Calculated properties

r2SCAN meta-GGA run on structure no. 462253 of silicon in the −1 charge state, with addition of 2 boron, 1 fluorine and 1 hydrogen and removal of 1 silicon atom(s) finished: net change in energy since the start = -0.36 eV